Calculated properties

crystal; theory; electron density of states mass [m_e]; effective density of conduction states at 300 K [per cm³]; distance to the next conduction band of its spin [eV]; hole mass [m_e]; hole density of states mass [m_e]; effective density of valence states at 300 K [per cm³]
beta-iron(III) oxide; r2SCAN+U; 18; 1.9e+21; 0.00; 6.6; 8.4; 6.2e+20